DFT results

According to PET-OMat-S (machine-learned potential), cubic BiAgMg (F-43m) has a unit cell volume (Z = 4) of 305.6 Å³ and a volume per atom of 25.47 Å³.

At the DFT-r2SCAN level, tetragonal Ag2BaGe2 (I4/mmm) shows a unit cell volume (Z = 2) of 229.5 Å³.

At the SCAN level, Zr2RuRh (Fm-3m) shows a unit cell volume of 276.8 Å³ and a number of formula units Z of 4.

According to PBEsol+D3, cubic AuCa2Sb (Fm-3m) has a unit cell volume (16 atoms) of 399.1 Å³.